1. LiF (lithium fluoride) (space group Fm3̄m, no. 225), +1% biaxial strain parallel to (111): PBE0@PBE calculated band gap 12.09 eV; vs observed: unstrained LiF (NaCl structure, Fm-3m): band gap = 13.6 eV
2. NaTlO (sodium thallium oxide) (space group Cm, no. 8): G0W0 with spin-orbit coupling calculated band gap 2.42 eV